r2SCAN predicts that YbHgPb in P6₃/mmc has a density of electronic states at εF of 0.74 per eV per atom. r²SCAN+U predicts that Cu₂NiO₃ in P-1 has a site magnetic moment (max.) of 1.65 μB, a magnetization of 0.00 T and a FM stabilisation energy against the most favourable competing order of -46 meV per magnetic atom.